Simulation summary

Formula & Symmetry & System & Method & Median free path of the heat carriers [nm] & κ-weighted median phonon speed [km s⁻¹] & Median heat-carrier lifetime [ps] \\
\hline
ZnAl4S7 & Pmn21 & at 300 K & r2SCAN+rVV10 & 60 & 2.5 & 21 \\
BaCuSi2P3 & P21/m & at 600 K & DFT-r2SCAN & 4.9 & 2.0 & 3.1 \\
cubic Zn2Ti3O8 & - & at 600 K & DFT-r2SCAN & 54 & 3.6 & 14 \\
AgPtO2 & P2/m & at 300 K & DFT-r2SCAN & 19 & 2.5 & 7.4 \\
pyrochlore Tl2Mn2O7 & - & at 300 K & r2SCAN+U & 16 & 2.8 & 6.9 \\
Ca2MgSb2 & Cmc21 & at 300 K & r2SCAN+rVV10 & 31 & 2.2 & 11 \\
BaSrMgTe3 & Pnma & at 300 K & r2SCAN+rVV10 & 13 & 1.6 & 7.5 \\
Cu2HgSiTe2Se2 & C2 & at 300 K & r2SCAN+rVV10 & 60 & 1.7 & 34 \\